Computed values

| Compound | Space group | Method | Remark | Result |
|---|---|---|---|---|
| Zr3GeC (0 1 0) surface | Cmcm | DFT (r2SCAN) | - | surface energy 1.85 J/m2 |
| non-crystalline As13Ge20Te67 | - | r²SCAN with HSE06's shift | a learned potential made the glass | refractive index at 1550 nm 4.240 |